{"formula": "BiInSr2As", "sg": "P2_1/m", "xc": "r2SCAN+rVV10", "real permittivity ε′ at 633 nm": 3.0, "imaginary relative permittivity (2nk) at 633 nm": 7.6}
{"formula": "AuHf2Si2", "sg": "P4/mbm", "xc": "r²SCAN", "real permittivity ε′ at 633 nm": 8.1, "imaginary relative permittivity (2nk) at 633 nm": 23}
{"formula": "La2SbP", "sg": "P4/mmm", "xc": "r2SCAN+rVV10", "real permittivity ε′ at 633 nm": 7.9, "imaginary relative permittivity (2nk) at 633 nm": 8.6}
{"formula": "LaYCuAg", "sg": "P4mm", "xc": "r²SCAN", "real permittivity ε′ at 633 nm": -4.0, "imaginary relative permittivity (2nk) at 633 nm": 11}
{"formula": "Au2PtMg5", "sg": "Pbam", "xc": "r²SCAN", "real permittivity ε′ at 633 nm": -21, "imaginary relative permittivity (2nk) at 633 nm": 13}
{"formula": "Nb2V4C3P3", "sg": "C2/c", "xc": "r²SCAN", "real permittivity ε′ at 633 nm": 2.3, "imaginary relative permittivity (2nk) at 633 nm": 21}
{"formula": "AlW2B", "sg": "P6_3/mmc", "xc": "r²SCAN", "real permittivity ε′ at 633 nm": 7.4, "imaginary relative permittivity (2nk) at 633 nm": 14}
{"formula": "BiPt4Sr2Sb3", "sg": "P-4m2", "xc": "r²SCAN", "real permittivity ε′ at 633 nm": -3.8, "imaginary relative permittivity (2nk) at 633 nm": 14}
{"formula": "Cu2Bi2LaO4S2", "sg": "I4/mmm", "xc": "r2SCAN+rVV10", "real permittivity ε′ at 633 nm": 8.3, "imaginary relative permittivity (2nk) at 633 nm": 2.3}
{"formula": "Mn3VZr2", "sg": "P6_3/mmc", "xc": "r²SCAN", "real permittivity ε′ at 633 nm": 0.06, "imaginary relative permittivity (2nk) at 633 nm": 25}
{"formula": "Ni9Zr2Sc", "sg": "P4/mmm", "xc": "r²SCAN", "real permittivity ε′ at 633 nm": 6.0, "imaginary relative permittivity (2nk) at 633 nm": 48}
{"formula": "Sn2Pd3Ba", "sg": "P6/mmm", "xc": "r²SCAN", "real permittivity ε′ at 633 nm": -5.2, "imaginary relative permittivity (2nk) at 633 nm": 14}
{"formula": "ZnNi5", "sg": "P-62m", "xc": "r²SCAN", "real permittivity ε′ at 633 nm": -13, "imaginary relative permittivity (2nk) at 633 nm": 18}
{"formula": "TiSe2", "sg": "R-3m", "xc": "r2SCAN+rVV10", "real permittivity ε′ at 633 nm": -0.89, "imaginary relative permittivity (2nk) at 633 nm": 7.7}
{"formula": "Ag4Ca3Ge4", "sg": "Immm", "xc": "r²SCAN", "real permittivity ε′ at 633 nm": 3.3, "imaginary relative permittivity (2nk) at 633 nm": 7.5}
{"formula": "SnIn5Ba5", "sg": "P-6m2", "xc": "r²SCAN", "real permittivity ε′ at 633 nm": -0.90, "imaginary relative permittivity (2nk) at 633 nm": 20}